Computed values

compound	space group	method	lowest optical phonon at the zone centre (negative if imaginary) [cm⁻¹]
ZnRh2Ta	P4/mmm, tetragonal	PET-MAD-S 1.6 (machine-learned potential)	108.1